Computed values

Formula	Symmetry	Case	experimental value	Functional	Remark	Result
Sr2NiIn2	C2/m	-	-	r2SCAN	-	mean Sr Bader volume 22.2 Å^3; mean Ni Bader volume 23.9 Å^3; mean In Bader volume 37.5 Å^3
AuGa	P-6m2	-	-	PBEsol	-	mean density of states in a window of roughly ±0.2 eV centred on EF 0.286 states/eV per atom; average Fermi velocity 11.40 10⁵ m/s; C11 86.88 GPa; C12 95.14 GPa; C13 96.20 GPa; C33 193.0 GPa
KYO2	P63/mmc	-	-	HSE06	-	theoretical smallest direct gap 5.754 eV
Co	Fm-3m	-	linear thermal expansion coefficient = 12.3 10⁻⁶/K (β (fcc), polycrystal, 293 K, β-phase retained at room temperature)	r2SCAN	-	average linear CTE at 100 K 4.6 ppm/°C; average linear CTE at 200 K 7.7 ppm/°C; average linear CTE at 300 K 8.5 ppm/°C; average linear CTE at 400 K 8.9 ppm/°C; average linear CTE at 500 K 9.0 ppm/°C; average linear CTE at 700 K 9.1 ppm/°C
Cr3Mg4Al4	Cm	-	-	PBEsol+DMFT	-	maximum dynamically screened moment of a d shell in the paramagnetic state 3.775 Bohr magnetons; largest unscreened (instantaneous) d-shell local moment 3.944 Bohr magnetons
K2Cu3RhF12	P-1	-	-	r²SCAN+U	-	mean K Bader volume 20.2 Å^3; mean Cu Bader volume 9.3 Å^3; mean Rh Bader volume 10.6 Å^3; mean F Bader volume 14.2 Å^3
ScF3	P6/mmm	-	-	r2SCAN	-	B/G ratio 1.97; compressional wave velocity 7.14 km s⁻¹; S-wave velocity VS 3.93 km s⁻¹; average sound velocity 4.38 km s⁻¹; θ_Debye 499 K; minimum phonon thermal conductivity 1.2 W/m·K
Ag2InGaO4	P-3m1	Si_Ga, equilibrated with the crystal's decomposition phases	-	r²SCAN with HSE06 band edges	-	defect formation energy at the valence band maximum (q = +1) 0.75 eV; defect formation energy at the valence band maximum (q = 0) 2.46 eV
Ir2CoNi	C2/m	-0.75% uniaxial strain along [100]	-	PBEsol	-	wavenumber of the lowest-lying optical phonon at the Brillouin zone centre (negative if imaginary) 120.0 cm^-1
La2MgPt3Ga4	P-4m2	-	-	r2SCAN	-	density of electronic states at εF 0.54 per eV per atom
Y2RhSn2	C2/m	-	-	r2SCAN	-	ε″ (interband, 3 eV) 11; ε″ (interband, 5 eV) 8.8
Ba3Bi0.5Sb0.5N	P6_3/mmc	random mixed crystal	-	r²SCAN+rVV10	-	mixing energy per atom (ΔE_mix) 0.5 meV per atom; interaction parameter of mixing Ω_mix 0.009 eV per shared site; density 5.96 g/cc; unit-cell volume increase over the Vegard value -0.2 %
V5W3	P4/mmm	-	-	PBEsol	-	V/N 13.9 Å³ per atom
RbCrF4	C2/c	-	-	r²SCAN+U	-	theoretical band gap 3.24 eV
Rb2PbCd2Te4	C2/m	-	-	HSE06	-	theoretical smallest direct gap 2.065 eV
SnGe3O8	Immm	O vacancy, site 4j at 0.5 0 0.31, in the growth that favours it most	-	r²SCAN with HSE06 band edges	-	defect formation energy at the valence band maximum (q = +2) -3.62 eV; defect formation energy at the valence band maximum (q = 0) 2.16 eV
LaPd4Al	Cmmm	-	-	r2SCAN	-	lanthanum electric field gradient (Vzz) 10.4 ×10²¹ V/m²; EFG asymmetry (La) 0.20; La quadrupolar coupling magnitude 51.8 MHz; highest-frequency La NQR line 11.1 MHz; aluminum electric field gradient (Vzz) 2.73 ×10²¹ V/m²; EFG asymmetry (Al) 0.88
Co2Mn3Sn(PO4)6	P1	-	-	r²SCAN+U	-	hole mass mh at 17 degrees from [011] 2.7 m_e; hole mass mh at 15 degrees from [11−1] 3.3 m_e; hole mass mh at 24 degrees from [101] 4.9 m_e
Ta4W3Al	Pmmm	-	-	EAM (force field)	-	wavenumber of the lowest-lying optical phonon at the Brillouin zone centre (negative if imaginary) 59.68 cm^-1
Dy4CrGa12	Im-3m	-	-	r2SCAN	-	bulk modulus K 81 GPa
CdZn3SeTe3	R3m	at 8 GPa	-	r2SCAN	-	wavenumber of the lowest-lying optical phonon at the Brillouin zone centre (negative if imaginary) 20.57 cm^-1; average high-frequency dielectric constant 7.405; long-wavelength index of refraction (isotropic average) 2.721
MnGe2	I4/mcm	-	-	HSE06	-	net magnetization 0.80 μB per atom
Rb4LiMn3F12	Im-3m	-	-	r²SCAN+U	-	net magnetization 0.00 μB per atom
Ag2In2Te3S	C2	-	-	r²SCAN+rVV10	no self-trapped carrier was found	hole self-trapping energy 0.00 eV
TiNi4Ga	C2/m	-	-	r2SCAN	-	density of electronic states at εF 0.54 per eV per atom
Ca3Ag8Zn3	Immm	-	-	r2SCAN	-	number of electrons in occupied 4d states per Ag atom 9.9; barycentre of the filled part of the Ag 4d band referenced to the Fermi energy -5.04 eV; number of electrons in occupied 3d states per Zn atom 10; barycentre of the filled part of the Zn 3d band referenced to the Fermi energy -7.59 eV
LiMgSn	F-43m	-	-	r2SCAN	-	shear modulus 8 GPa; elastic modulus 22 GPa
SbPS4	P-1	S_Sb, Wyckoff position 2i (0.14, 0.98, 0.34)	-	r²SCAN+rVV10 with HSE06 band edges	-	donor level (+1/0) above Ev 0.81 eV; donor level (+1/0) below Ec 1.94 eV; acceptor level (0/−1) above Ev 0.83 eV; acceptor level (0/−1) below Ec 1.92 eV
BaEr2Si3O10	P2_1/m	-	-	r2SCAN	-	highest infrared-active longitudinal optical mode frequency 1089 cm^-1
Cs2AsOF5	I4mm	-	-	r2SCAN	-	C11 26.7 GPa; C12 13.8 GPa; C13 14.2 GPa; C33 26.1 GPa; C44 6.9 GPa; C66 6.0 GPa
chalcopyrite CuAlSe2	-	(100) plane strained biaxially by +1%	unstrained CuAlSe2 (chalcopyrite, I-42d): electronic permittivity = 6.3 (from refractive index squared), refractive index = 2.6	PBEsol	doubtful	average high-frequency dielectric constant 8.414; long-wavelength index of refraction (isotropic average) 2.901
Ca2Pd3Bi2	C2/m	-	-	r2SCAN	-	ε1 at 633 nm -0.35; absorptive part ε2 of the complex permittivity for 633 nm light 14